DFT results

| Formula | Symmetry | Functional | net magnetic moment μ [μB per atom] |
|---|---|---|---|
| Na4ZnNp3N8 | R-3m | r²SCAN | 0.06 |